Crystal & Space group & Method & Result \\
\hline
yttrium hexaboride (110) deposited on lead telluride (110) & - & r²SCAN+rVV10 & minimum interfacial distance 2.32 angstrom; interface dipole (ID) 1.51 eV \\
HfTi2Pd4Sb4 & I-42m & r2SCAN meta-GGA & magnitude of CQ(Ti) 1.61 MHz; highest nuclear quadrupole resonance frequency of titanium 0.344 MHz \\